Computed values

InTe (C2/m, #12) by r²SCAN+rVV10 -> density 5.49 g/cm³, cohesive energy 2.96 eV/atom; vs lab value: InTe (tetragonal, I4/mcm): density 6.29 g/cm³
Ag3Cr2F12 (C2/m, #12) by r²SCAN+U -> density 3.16 g/cm³, energy above competing phases 43 meV/atom
Ti2W2Os2Si3 (Ima2, #46) by GGA-PBE -> density 11.78 g/cm³, energy above competing phases 65 meV/atom, cohesive energy 6.94 eV/atom, states at Fermi level 0.47 per eV per atom
Na5U3O12 (R-3, #148), spin-unpolarized by r²SCAN -> density 5.92 g/cm³, cohesive energy 5.52 eV/atom, states at Fermi level 0.761 per eV per atom
half-Heusler TiNiGe (F-43m, #216) by r²SCAN -> density 6.71 g/cm³, energy above competing phases -140 meV/atom, cohesive energy 5.15 eV/atom; vs lab value: TiNiGe (NiTiSi type, Pnma): density 7.11 g/cm³ (293 K, X-ray density, X-ray diffraction)
ZrOs2 (P63/mmc) by GGA-PBE -> density 15.40 g/cm³, energy above competing phases -27 meV/atom, cohesive energy 8.06 eV/atom, states at Fermi level 0.85 per eV per atom
BaCa3Rh3H12 (R-3m, #166) by GGA-PBEsol -> density 4.78 g/cm³, states at Fermi level 0.15 per eV per atom
RbPt4Tl (Cmmm, #65) by DFT-LDA -> density 13.16 g/cm³, states at Fermi level 0.67 per eV per atom
AlAsO4 (P2/c, #13) by r²SCAN -> density 5.22 g/cm³, energy above competing phases 33 meV/atom, cohesive energy 5.11 eV/atom; vs lab value: AlAsO4 (trigonal, P3121): density 3.36 g/cm³ (293 K, X-ray density)
rorisite (CaClF) by GGA-PBE -> density 2.95 g/cm³, energy above competing phases 9 meV/atom, cohesive energy 4.67 eV/atom
Fe2OF3 (P-1, #2) by r²SCAN+U -> density 4.44 g/cm³, energy above competing phases 30 meV/atom
Ca3Ge2O4Te3 (R3m, #160) by r²SCAN+rVV10 -> density 4.78 g/cm³, energy above competing phases 52 meV/atom, cohesive energy 4.75 eV/atom
MgNi (P4/mmm, #123) by r²SCAN -> density 5.04 g/cm³, energy above competing phases 59 meV/atom, cohesive energy 3.27 eV/atom, states at Fermi level 0.36 per eV per atom
NbRhSn (F-43m) by r²SCAN+rVV10 -> density 8.99 g/cm³, energy above competing phases -148 meV/atom, cohesive energy 5.94 eV/atom; vs lab value: density 9.06 g/cm³ (AgAsMg type, powder, X-ray density)
LiTi2Tc (Fm-3m, #225) by r²SCAN -> density 5.59 g/cm³, energy above competing phases 163 meV/atom, cohesive energy 4.44 eV/atom, states at Fermi level 1.00 per eV per atom
KN3 (P4/mmm, #123) by r²SCAN+rVV10 -> density 2.02 g/cm³, energy above competing phases 30 meV/atom, cohesive energy 4.04 eV/atom; vs lab value: KN3 (body-centred tetragonal, I4/mcm): density 2.04 g/cm³
P4Se3S (Cmc21) by r²SCAN+D4 -> density 2.88 g/cm³, energy above competing phases 70 meV/atom
Ba2Zn3Si2O9 (R3, #146) by r²SCAN -> density 4.90 g/cm³, energy above competing phases 100 meV/atom, cohesive energy 5.25 eV/atom
Ge3O4F4 (P2/m, #10) by r²SCAN -> density 5.10 g/cm³, energy above competing phases 32 meV/atom, cohesive energy 4.52 eV/atom
HfAs (P6_3/mmc, #194) by r²SCAN+rVV10 -> density 10.53 g/cm³, energy above competing phases 41 meV/atom, cohesive energy 6.01 eV/atom, states at Fermi level 0.46 per eV per atom
K2MoO4 (Pnma, #62) by r²SCAN -> density 3.01 g/cm³, cohesive energy 4.94 eV/atom; vs lab value: K2MoO4 (monoclinic, C2/m): density 3.105 g/cm³ (X-ray powder diffraction)
Cd2WS4Cl2 (C222) by r²SCAN+rVV10 -> density 4.15 g/cm³, energy above competing phases 201 meV/atom, cohesive energy 3.64 eV/atom
CsLaZnTe3 (Cmcm, #63) by r²SCAN -> density 5.02 g/cm³, energy above competing phases -4 meV/atom, cohesive energy 3.52 eV/atom; vs lab value: density 5.248 g/cm³ (orthorhombic, 153 K, calculated from X-ray cell)
UO3 (Pm-3m) by r²SCAN+rVV10 -> density 6.73 g/cm³, energy above competing phases 39 meV/atom, cohesive energy 6.84 eV/atom; vs lab value: density 6.67 g/cm³ (δ, X-ray)
GdPtCd (P-62m, #189) by r²SCAN -> density 11.74 g/cm³, energy above competing phases -37 meV/atom, cohesive energy 4.51 eV/atom, states at Fermi level 0.59 per eV per atom
VWCl5 (C2/m, #12) by r²SCAN+U+rVV10 -> density 4.26 g/cm³, energy above competing phases 21 meV/atom
Na2PdC2 (P-3m1, #164) by r²SCAN+rVV10 -> density 3.33 g/cm³, energy above competing phases 42 meV/atom, cohesive energy 4.42 eV/atom
Ru2TaSi (Fm-3m, #225) by GGA-PBE -> density 11.84 g/cm³, energy above competing phases 46 meV/atom, cohesive energy 7.00 eV/atom, states at Fermi level 1.19 per eV per atom
CaCo2B2 (I4/mmm) by r²SCAN -> density 4.82 g/cm³, cohesive energy 5.13 eV/atom, states at Fermi level 0.16 per eV per atom
K2PtH5 (P4/mmm, #123) by r²SCAN+rVV10 -> density 3.78 g/cm³, energy above competing phases 45 meV/atom, cohesive energy 2.89 eV/atom, states at Fermi level 0.10 per eV per atom
TiCo2Si2 (I4/mmm) by r²SCAN -> density 5.87 g/cm³, energy above competing phases 106 meV/atom, cohesive energy 5.24 eV/atom, states at Fermi level 0.49 per eV per atom
NbS2ICl (P-1) by vdW-DF-cx -> density 4.29 g/cm³, energy above competing phases 6 meV/atom